ordered Pb2SnSe0.5Te2.5 (P3m1) by GGA-PBEsol => unit cell volume (12 atoms) 381.1 Å³
LaNi4In6 (I-42m) by r2SCAN meta-GGA => unit cell volume (Z = 2) 430.5 Å³